r2SCAN shifted to the HSE06 gap run on CaMg2MnH8 [P-3m1] finished: theoretical absorption edge offset above Eg = 0.51 eV, direct absorption edge (α = 10 μm⁻¹) = 2.81 eV, direct absorption coefficient at 589 nm = 0.00 per μm, η_max of an ideal 0.5 μm thick solar cell (direct transitions only) = 5.4 %
r2SCAN shifted to the HSE06 gap run on CaCu4S3 [Cmcm] finished: theoretical absorption edge offset above Eg = 0.42 eV, direct absorption edge (α = 10 μm⁻¹) = 2.65 eV, direct absorption coefficient at 589 nm = 6.3 per μm, η_max of an ideal 0.5 μm thick solar cell (direct transitions only) = 21.1 %
r2SCAN shifted to the HSE06 gap run on Li3Er3SnS8 [#166] (remark: 4f levels left out) finished: theoretical absorption edge offset above Eg = 0.15 eV, direct absorption edge (α = 10 μm⁻¹) = 3.48 eV, direct absorption coefficient at 589 nm = 1.4 per μm, η_max of an ideal 0.5 μm thick solar cell (direct transitions only) = 20.4 %
r2SCAN+rVV10 shifted to the HSE06 gap run on HgF [I4/mmm] finished: theoretical absorption edge offset above Eg = 1.66 eV, direct absorption edge (α = 10 μm⁻¹) = 3.82 eV, direct absorption coefficient at 589 nm = 0.00 per μm, η_max of an ideal 0.5 μm thick solar cell (direct transitions only) = 0.4 %
r2SCAN+rVV10 shifted to the HSE06 gap run on C19H10O3 [#2] finished: theoretical absorption edge offset above Eg = 0.33 eV, direct absorption edge (α = 10 μm⁻¹) = 2.96 eV, direct absorption coefficient at 589 nm = 0.00 per μm, η_max of an ideal 0.5 μm thick solar cell (direct transitions only) = 7.4 %
r2SCAN shifted to the HSE06 gap run on Sr5Cu2O8 [#139] finished: theoretical absorption edge offset above Eg = 0.79 eV, direct absorption edge (α = 10 μm⁻¹) = 3.18 eV, direct absorption coefficient at 589 nm = 0.00 per μm, η_max of an ideal 0.5 μm thick solar cell (direct transitions only) = 6.1 %
r2SCAN+rVV10 shifted to the HSE06 gap run on C12H10N2PtS2 [#15] finished: theoretical absorption edge offset above Eg = 0.06 eV, direct absorption edge (α = 10 μm⁻¹) = 1.63 eV, direct absorption coefficient at 589 nm = 0.00 per μm, η_max of an ideal 0.5 μm thick solar cell (direct transitions only) = 22.2 %
r2SCAN shifted to the HSE06 gap run on ScNbRh2Bi2 [#31] finished: theoretical absorption edge offset above Eg = 0.59 eV, direct absorption edge (α = 10 μm⁻¹) = 1.81 eV, direct absorption coefficient at 589 nm = 34 per μm, η_max of an ideal 0.5 μm thick solar cell (direct transitions only) = 17.4 %
r2SCAN+rVV10 shifted to the HSE06 gap run on LaSe2Br2 [#2] finished: theoretical absorption edge offset above Eg = 0.40 eV, direct absorption edge (α = 10 μm⁻¹) = 2.31 eV, direct absorption coefficient at 589 nm = 0.21 per μm, η_max of an ideal 0.5 μm thick solar cell (direct transitions only) = 16.5 %
r2SCAN+rVV10 shifted to the HSE06 gap run on Ag2GeSiTe4 [#42] finished: theoretical absorption edge offset above Eg = 0.77 eV, direct absorption edge (α = 10 μm⁻¹) = 1.48 eV, η_max of an ideal 0.5 μm thick solar cell (direct transitions only) = 8.9 %
r2SCAN+rVV10 shifted to the HSE06 gap run on MgGa2SnAs4 [#121] finished: theoretical absorption edge offset above Eg = 0.07 eV, direct absorption edge (α = 10 μm⁻¹) = 2.31 eV, direct absorption coefficient at 589 nm = 6.4 per μm, η_max of an ideal 0.5 μm thick solar cell (direct transitions only) = 30.3 %
r2SCAN+rVV10 shifted to the HSE06 gap run on Ba3Sr2CaTe6 [#12] finished: theoretical absorption edge offset above Eg = 0.61 eV, direct absorption edge (α = 10 μm⁻¹) = 3.02 eV, direct absorption coefficient at 589 nm = 0.00 per μm, η_max of an ideal 0.5 μm thick solar cell (direct transitions only) = 4.8 %